DFT results

## Sc2AlH2 (P-3m1)
DFT (r2SCAN) results
volume of the conventional unit cell (Z = 1): 70.00 Å³

## HfOsSi (P-62m)
DFT (r2SCAN) results
volume of the conventional unit cell (Z = 3): 140.3 Å³
volume per atom: 15.59 Å³

## Mn4Fe4Co (I4/mmm)
MEAM (force field) results
volume of the conventional unit cell (Z = 2): 212.3 Å³
volume per atom: 11.80 Å³

## Ba2Hg (P4/mmm)
DFT (r2SCAN) results
volume of the conventional unit cell (Z = 2): 274.0 Å³